DFT results

According to r2SCAN, FeCoPt2Ni2 [P-6m2, No. 187] has a unit cell volume (Z = 1) of 76.03 Å³.
According to r2SCAN, Li2GaGe [P6_3/mmc, No. 194] has a unit cell volume (8 atoms) of 138.2 Å³.
At the PBEsol+U level, AuCu3O2 [P2, No. 3] shows a unit cell volume (Z = 2) of 162.0 Å³.
According to PET-OMat-S (machine-learned potential), Li2TaSbO6 [C2/m, No. 12] has a unit cell volume (40 atoms) of 498.7 Å³.